Crystal  Space group  Method  Remark  Result
Sc6Ge2SiS3  C2/m  r²SCAN  -  ħω_p 2.82 eV; root-mean-square Fermi velocity 5.37 ×10⁵ m/s; electrical resistivity times electron MFP 34.7 ×10⁻¹⁶ Ω m²; plasma frequency along the direction where it is lowest 2.42 eV; largest intraband plasma frequency 3.05 eV; resistivity–mean free path product along the best axis 29.6 ×10⁻¹⁶ Ω m²
TaNb3(PO4)6  R3  r²SCAN  has imaginary modes; without LO-TO splitting  highest Γ-point phonon frequency 1197 1/cm